r²SCAN run on KLiS2O7 (P1, No. 1) finished: cell volume per atom = 15 Å^3/atom